Simulation summary

- intermetallic Mg2NiAu (P4/mmm): r²SCAN Mg–Au nearest-neighbor distance 2.74 Å, Mg–Ni nearest-neighbor distance 2.74 Å
- ZnFeSnF6 (zinc iron tin fluoride) (C2): r²SCAN+U hull distance 60 meV per atom, ρ 4.54 g/cc, DFT+SOC formation energy -2.456 eV/atom
- intermetallic ScPt (Pnma): r²SCAN ħω_p (intraband, unscreened) 3.74 eV, smallest principal value of unscreened ħω_p 2.97 eV, ħω of the lowest plasmon 11.38 eV, solar absorptance of an opaque sample 44 %, visible light transmission (VLT) through a 10 nm film 28 %, hyperbolic window width 0.00 eV
- Ag2Ga6Al (P-6m2): r²SCAN absorptive part of the interband relative permittivity at 0.5 eV 154, absorptive part of the interband relative permittivity at 0.75 eV 160, absorptive part of the interband relative permittivity at 1 eV 90, absorptive part of the interband relative permittivity at 1.25 eV 54, absorptive part of the interband relative permittivity at 1.5 eV 32, absorptive part of the interband relative permittivity at 2 eV 17
- perovskite AlCTi3, under biaxial strain of -1.2% in the (001) plane: WC N(E) within ~0.2 eV of EF 0.594 states/eV per atom, strain energy per atom 4.931 meV per atom, ⟨σ∥⟩ (tension positive) -4.779 GPa
- BaO12P4Tl2 (I-4): r²SCAN shifted to the HSE06 gap with spin–orbit coupling real part of the refractive index at 589 nm with the electric field perpendicular to c 1.72, n (E ∥ c, λ = 589 nm) 1.75
- Mg2Al2Te2Se3 (P-3m1), at 600 K: r²SCAN+rVV10 phonon frequency below which 50% of the heat is carried for a grain size of 100 nm 59 1/cm, phonon frequency below which 90% of the heat is carried for a grain size of 100 nm 105 1/cm
- Sc3Ag2Hg (P4/mmm): HSE06 theoretical E_gap 0.00 eV
- intermetallic Yb5Pt2 (C2/c): r²SCAN Yb 5d electron count per atom (filled states) 1.6, barycentre of the filled part of the Yb 5d band referenced to the Fermi energy -2.33 eV, Yb 4f electron count per atom (filled states) 13.7, barycentre of the filled part of the Yb 4f band referenced to the Fermi energy -0.32 eV, Pt 5d electron count per atom (filled states) 9.0, barycentre of the filled part of the Pt 5d band referenced to the Fermi energy -3.60 eV
- intermetallic Fe3Co (Cmme): r²SCAN theoretical E_gap 0.00 eV
- TlBe2MoF8 (thallium beryllium molybdenum fluoride) (R-3): r²SCAN+U magnitude of the spin contribution to the molybdenum magnetic moment in the presence of SOC 1.78 μB, spin contribution to the total magnetic moment with SOC 3.00 μB per formula unit
- TaIr3(111) [Pm-3m]/ScNi2(111) [Fd-3m], lattice match 2: r²SCAN+rVV10 work of separation per unit area 4.83 J/m², minimum interfacial distance 2.60 Å, contact potential 1.60 eV
- Rb4AuI3 (rubidium gold iodide) (Cmmm), P = 2 GPa: r²SCAN minimum optical phonon frequency ω_min at the Γ point (imaginary modes negative) 15.03 1/cm, orientationally averaged electronic relative permittivity εr,∞ 3.069, n∞ (orientational average) 1.752
- Ca2CmO4 (Pbam): HSE06 theoretical E_gap 1.77 eV
- Ba2FeNbO6 (barium iron niobium oxide) (Fm-3m): r²SCAN+U E(VB) − E(VB−1) in the spin channel of the valence-band maximum 0.00 eV
- Ca3SnF2 (calcium tin fluoride) (Cmcm), Na at the Ca position (NaCa) (4-fold site), 1 in every 12 substituted: PBEsol cell spin magnetic moment 0.941 μB, max. atomic spin moment ms 0.112 μB
- Cu2WO5 (copper tungsten oxide) (C2/m), (4 0 -1)-oriented surface, top layer O (out of 5 O), then CuW0.5 (out of Cu4W2), 1.5 O (out of 5 O), 3.5 O (out of 5 O), Cu3W1.5 (out of Cu4W2), 4 O (out of 5 O) and 5 O, from the bulk band edges: r²SCAN surface ionization potential 6.45 eV
- Pd6ZnSb (palladium zinc antimonide) (P4/mmm): r²SCAN reflectivity for light of wavelength 450 nm 63 %, reflectivity for light of wavelength 550 nm 64 %, reflectivity for light of wavelength 633 nm 67 %, reflectivity for light of wavelength 650 nm 67 %
- GeSb4Th5 (I4/m): r²SCAN+rVV10 hyperbolic window width 0.00 eV, average imaginary part of the interband relative permittivity (800–2500 nm) 4.7
- intermetallic Sc4Mg3Ga (P4/mmm): r²SCAN (remark: metallic, and in good metals electrons carry most of the heat) K/μ 1.78, compressional wave velocity 5.74 km s⁻¹, transverse acoustic velocity 3.25 km s⁻¹, average elastic wave velocity vm 3.62 km s⁻¹, θ_Debye 384 K, minimum lattice thermal conductivity 0.87 W/(m K)
- intermetallic MgPd6Al (P4/mmm): r²SCAN formation energy from the elements -0.53 eV/atom
- ZnSc2SnN4 (zinc scandium tin nitride) (I-4): HISS theoretical minimum direct energy gap 4.625 eV
- Ba3Zn2Sb4 (barium zinc antimonide) (C2/m): r²SCAN+rVV10 absorptive part of the interband relative permittivity at 3 eV 15, absorptive part of the interband relative permittivity at 5 eV 7.2
- Mg2ZnMnO4 (magnesium zinc manganese oxide) (I-42m): r²SCAN+U modulus of elasticity in shear 41.6 GPa, Young's modulus of elasticity 113 GPa, lateral contraction ratio ν 0.35, ρ 3.96 g/cc, K 130 GPa, Ranganathan–Ostoja-Starzewski anisotropy index 2.1